First-principles data

- InRbBr2 (space group Pnma, #62): r2SCAN with independent particles and HSE06's gap, where absorption reaches 1 per μm photon energy at which absorption reaches 1 per μm 1.58 eV
- ordered Hf0.875Zr0.125O2 (space group P1, #1): r2SCAN with independent particles and G0W0's gap, where absorption reaches 1 per μm (remark: by direct transitions alone, 0.29 eV above the indirect gap) photon energy at which absorption reaches 1 per μm 6.65 eV